ScAsS in Pnma, (102) surface, ending in As over S | r²SCAN | work function 5.25 eV
tetragonal Sn₃InLa₁₂ in P4/mmm | r²SCAN | bulk modulus 40 GPa
monoclinic CdMg₂Se₃ in Cc, Se on the Cd site (Se_Cd), growth conditions most conducive to defect formation | r2SCAN+rVV10 with HSE06 band edges | formation energy with Fermi level at valence band top (charge +2) 0.59 eV | formation energy with Fermi level at valence band top (charge +1) 0.93 eV | formation energy with Fermi level at valence band top (charge 0) 1.77 eV | formation energy with Fermi level at valence band top (charge -1) 3.92 eV | formation energy with Fermi level at valence band top (charge -2) 6.13 eV
orthorhombic Sb₂S₃ (101) with a CaF2-type NiSi₂ (110) overlayer | r2SCAN+rVV10 | shortest distance across 2.26 Å | interface dipole -0.09 eV
orthorhombic ScMgCuSe₃ in Cmcm | r²SCAN | hole mass (along c) 0.34 m_e | hole mass (along a) 0.60 m_e | hole mass (along b) 1.8 m_e
C5H6AgClN2O4 in P-1 | r2SCAN+rVV10 | elastic constant (C24) -0.7 GPa | elastic constant (C25) -3.0 GPa | elastic constant (C26) -6.7 GPa | elastic constant (C34) -0.6 GPa | elastic constant (C35) -8.0 GPa | elastic constant (C36) -1.1 GPa
orthorhombic MoYC₂ in Pnma | r²SCAN | density 6.66 g/cm³ | energy above competing phases 30 meV/atom | cohesive energy 6.60 eV/atom | states at Fermi level 0.33 per eV per atom
fibrous red P, substitutional S (S_P), site multiplicity 2, Wyckoff letter i, coordinates 0.29, 0.37, 0.33 | HSE06 | transition level above valence band (+1/0) 0.85 eV | transition level below conduction band (+1/0) 1.49 eV | transition level above valence band (0/-1) 1.75 eV | transition level below conduction band (0/-1) 0.60 eV
rhombohedral AlScZn₂Se₅ in R3m | optB86b-vdW | volume 23.7 Å³/atom
P42/mnm MoO2(001) on Fm-3m YN(100) | r2SCAN+rVV10 (remark: this method failed a lab check: work of separation) | work of separation 2.13 J/m²
K2NiF4-type RuSr₂O₄ (103) surface, a half-occupied layer of O termination above Sr | r²SCAN | surface energy 1.47 J/m2
cubic Co₄V₄SiGe₃ in P4̄3m, under an applied pressure of 16 GPa | SevenNet-0 (machine-learned potential) | lowest optical phonon at the zone centre (negative if imaginary) 123.0 cm⁻¹
cubic ReCs₂Cl₆ in Fm3̄m | r2SCAN+rVV10 and HSE06 | strongest infrared line 300 cm-1 | strongest infrared line's intensity 614 km/mol | total infrared intensity 843 km/mol | highest polar longitudinal frequency 322 cm-1
hexagonal Pd₆BaSb₄ in P6̄m2, Cd replacing Sb (Cd_Sb) (9-fold site), sublattice concentration 1/12 | PBEsol | substitution energy 0.65 eV
luzonite-type InGa3P4 in P-43m | r²SCAN | volume 21.6 Å³/atom
tetragonal Zn₄O₃S in I4̄2m | r²SCAN | electron Frohlich coupling 0.650 | electron polaron binding 40 meV | electron polaron mass 0.21 m_e | hole Frohlich coupling 1.82 | hole polaron binding 115 meV | hole polaron mass 2.4 m_e
Hf2Co in I4/mcm | HSE06 | volume 17.9 Å³/atom
CdI2-type PdTe₂, dilute Al solute | r2SCAN+rVV10 (remark: it replaces Pd; with a chemical potential of -1.05 eV for the replaced atom) | heat of solution from its element -1.06 eV
MgZnSe2 in Cm, Li on Mg's site, site 2a at 0 0 0, in the growth that favours it most | r2SCAN+rVV10 with HSE06 band edges (remark: further charges may be stable) | formation energy with Fermi level at valence band top (charge 0) 0.93 eV | formation energy with Fermi level at valence band top (charge -1) 1.59 eV
KCuMgSiS4 in Pc | r²SCAN | net magnetic moment 0.00 μB/atom
monoclinic CaSb₂ in P2₁/m | r2SCAN+rVV10 | interband ε2 (0.5 eV) 12 | interband ε2 (0.75 eV) 18 | interband ε2 (1 eV) 25 | interband ε2 (1.25 eV) 28 | interband ε2 (1.5 eV) 28 | interband ε2 (2 eV) 27
monoclinic W₂InAgO₈ in P2/c, In monovacancy (V_In) | HSE06 | transition level above valence band (+1/0) 0.07 eV | transition level below conduction band (+1/0) 3.45 eV | transition level above valence band (0/-2) 0.74 eV | transition level below conduction band (0/-2) 2.78 eV | transition level above valence band (-2/-3) 0.90 eV | transition level below conduction band (-2/-3) 2.62 eV
cubic GaRbH₄ in F4̄3m | HISS | volume 18.0 Å³/atom
BaAu2GaGe in I-4m2 | r²SCAN | resistivity times mean free path along worst axis 34.0 ×10⁻¹⁶ Ω m²